First-principles data

r2SCAN+rVV10 gives Ba2Au3InSb4 [P-4m2] a resistivity times mean free path along worst axis of 161 ×10⁻¹⁶ Ω m².